{"formula": "C₂InSV₄", "sg": "P6̄m2", "xc": "r2SCAN meta-GGA", "electric field gradient Vzz at In [×10²¹ V/m²]": -20.3, "ηQ(In)": 0.00, "magnitude of e²qQ/h at the In site [MHz]": 379, "highest ν_NQR(In) [MHz]": 63.1, "electric field gradient Vzz at C [×10²¹ V/m²]": 0.39, "ηQ(C)": 0.00}
{"formula": "ordered Mg₀.₅Cd₀.₅Te", "sg": "P3m1", "xc": "r2SCAN+rVV10", "electric field gradient Vzz at Mg [×10²¹ V/m²]": 1.37, "ηQ(Mg)": 0.00, "magnitude of e²qQ/h at the Mg site [MHz]": 6.60, "highest ν_NQR(Mg) [MHz]": 1.98, "electric field gradient Vzz at Cd [×10²¹ V/m²]": -6.44, "ηQ(Cd)": 0.00}
{"formula": "AlBiO₃", "sg": "R3m", "xc": "r2SCAN meta-GGA", "electric field gradient Vzz at Bi [×10²¹ V/m²]": -51.6, "ηQ(Bi)": 0.00, "magnitude of e²qQ/h at the Bi site [MHz]": 527, "highest ν_NQR(Bi) [MHz]": 87.8, "electric field gradient Vzz at Al [×10²¹ V/m²]": 0.44, "ηQ(Al)": 0.00}
{"formula": "AlLaPdZn₂", "sg": "Imm2", "xc": "r2SCAN meta-GGA", "electric field gradient Vzz at La [×10²¹ V/m²]": 7.86, "ηQ(La)": 0.27, "magnitude of e²qQ/h at the La site [MHz]": 39.2, "highest ν_NQR(La) [MHz]": 8.33, "electric field gradient Vzz at Pd [×10²¹ V/m²]": -3.66, "ηQ(Pd)": 0.50}
{"formula": "Cr(SO4)2Cl", "sg": "C2/m", "xc": "r2SCAN+U+rVV10", "electric field gradient Vzz at Cr [×10²¹ V/m²]": -2.57, "ηQ(Cr)": 0.44, "magnitude of e²qQ/h at the Cr site [MHz]": 9.31, "highest ν_NQR(Cr) [MHz]": 4.80, "electric field gradient Vzz at S [×10²¹ V/m²]": -4.18, "ηQ(S)": 0.15}
{"formula": "Ag₂F₈GaSr", "sg": "P2/m", "xc": "r2SCAN meta-GGA", "electric field gradient Vzz at Ga [×10²¹ V/m²]": 3.47, "ηQ(Ga)": 0.41, "magnitude of e²qQ/h at the Ga site [MHz]": 14.4, "highest ν_NQR(Ga) [MHz]": 7.38}
{"formula": "EuH₆KMn", "sg": "F4̄3m", "xc": "r2SCAN meta-GGA", "electric field gradient Vzz at H [×10²¹ V/m²]": 0.74, "ηQ(H)": 0.19, "magnitude of e²qQ/h at the H site [MHz]": 0.051, "highest ν_NQR(H) [MHz]": 0.041}
{"formula": "Ba₆GaIr", "sg": "Pm", "xc": "r2SCAN meta-GGA", "electric field gradient Vzz at Ga [×10²¹ V/m²]": 8.20, "ηQ(Ga)": 0.80, "magnitude of e²qQ/h at the Ga site [MHz]": 33.9, "highest ν_NQR(Ga) [MHz]": 18.7}